First-principles data

At the r2SCAN level, Rh2LaCa2 (#71) shows an electric field gradient (EFG) Vzz at calcium nuclei of 1.21 ×10²¹ V/m², a calcium electric field gradient (EFG) asymmetry parameter of 0.78, an unsigned quadrupole coupling constant (QCC) of Ca of 1.20 MHz, a highest pure quadrupole resonance frequency of calcium of 0.239 MHz, an electric field gradient (EFG) Vzz at lanthanum nuclei of 5.30 ×10²¹ V/m² and a lanthanum electric field gradient (EFG) asymmetry parameter of 0.58.
According to r²SCAN+U, BaPuTi2O6 (P4/mmm) has an electric field gradient (EFG) Vzz at barium nuclei of 3.00 ×10²¹ V/m², a barium electric field gradient (EFG) asymmetry parameter of 0.63, an unsigned quadrupole coupling constant (QCC) of Ba of 17.1 MHz, a highest pure quadrupole resonance frequency of barium of 9.12 MHz, an electric field gradient (EFG) Vzz at titanium nuclei of 1.07 ×10²¹ V/m² and a titanium electric field gradient (EFG) asymmetry parameter of 0.25.
At the r2SCAN level, Pd2ZrCa (#123) shows an electric field gradient (EFG) Vzz at calcium nuclei of -2.76 ×10²¹ V/m², a calcium electric field gradient (EFG) asymmetry parameter of 0.00, an unsigned quadrupole coupling constant (QCC) of Ca of 2.72 MHz, a highest pure quadrupole resonance frequency of calcium of 0.583 MHz, an electric field gradient (EFG) Vzz at zirconium nuclei of 4.36 ×10²¹ V/m² and a zirconium electric field gradient (EFG) asymmetry parameter of 0.00.
According to r2SCAN, RaSrGa4O8 (Imm2) has an electric field gradient (EFG) Vzz at gallium nuclei of 2.05 ×10²¹ V/m², a gallium electric field gradient (EFG) asymmetry parameter of 0.86, an unsigned quadrupole coupling constant (QCC) of Ga of 8.48 MHz and a highest pure quadrupole resonance frequency of gallium of 4.73 MHz.
According to r2SCAN, La8Ge5As (#82) has an electric field gradient (EFG) Vzz at arsenic nuclei of 5.94 ×10²¹ V/m², an arsenic electric field gradient (EFG) asymmetry parameter of 0.00, an unsigned quadrupole coupling constant (QCC) of As of 44.7 MHz and a highest pure quadrupole resonance frequency of arsenic of 22.3 MHz.
At the r2SCAN level, Ti8Nb6Al (R-3) shows an electric field gradient (EFG) Vzz at niobium nuclei of 10.4 ×10²¹ V/m², a niobium electric field gradient (EFG) asymmetry parameter of 0.45, an unsigned quadrupole coupling constant (QCC) of Nb of 80.7 MHz, a highest pure quadrupole resonance frequency of niobium of 13.2 MHz, an electric field gradient (EFG) Vzz at aluminum nuclei of -0.78 ×10²¹ V/m² and an aluminum electric field gradient (EFG) asymmetry parameter of 0.00.
At the r2SCAN level, BiAu2Er5 (#140) shows an electric field gradient (EFG) Vzz at bismuth nuclei of -15.2 ×10²¹ V/m², a bismuth electric field gradient (EFG) asymmetry parameter of 0.00, an unsigned quadrupole coupling constant (QCC) of Bi of 155 MHz and a highest pure quadrupole resonance frequency of bismuth of 25.9 MHz.
According to r2SCAN, AlPt2Ca (#59) has an electric field gradient (EFG) Vzz at calcium nuclei of -2.78 ×10²¹ V/m², a calcium electric field gradient (EFG) asymmetry parameter of 0.57, an unsigned quadrupole coupling constant (QCC) of Ca of 2.75 MHz, a highest pure quadrupole resonance frequency of calcium of 0.568 MHz, an electric field gradient (EFG) Vzz at aluminum nuclei of 3.04 ×10²¹ V/m² and an aluminum electric field gradient (EFG) asymmetry parameter of 0.24.
At the r²SCAN+rVV10 level, CrCuFrTe3 (#11) shows an electric field gradient (EFG) Vzz at chromium nuclei of 0.86 ×10²¹ V/m², a chromium electric field gradient (EFG) asymmetry parameter of 0.43, an unsigned quadrupole coupling constant (QCC) of Cr of 3.13 MHz and a highest pure quadrupole resonance frequency of chromium of 1.61 MHz.
At the r2SCAN level, AgGa(SeO4)2 (P-3) shows an electric field gradient (EFG) Vzz at selenium nuclei of -7.92 ×10²¹ V/m² and a selenium electric field gradient (EFG) asymmetry parameter of 0.00.
According to r2SCAN, Sn6NiSr2 (#38) has an electric field gradient (EFG) Vzz at nickel nuclei of -3.64 ×10²¹ V/m², a nickel electric field gradient (EFG) asymmetry parameter of 0.33, an unsigned quadrupole coupling constant (QCC) of Ni of 14.3 MHz and a highest pure quadrupole resonance frequency of nickel of 7.26 MHz.
According to r2SCAN, La2HfPt4Si3 (P-4m2) has an electric field gradient (EFG) Vzz at lanthanum nuclei of 9.44 ×10²¹ V/m², a lanthanum electric field gradient (EFG) asymmetry parameter of 0.04, an unsigned quadrupole coupling constant (QCC) of La of 47.0 MHz, a highest pure quadrupole resonance frequency of lanthanum of 10.1 MHz and a hafnium electric field gradient (EFG) asymmetry parameter of 0.00.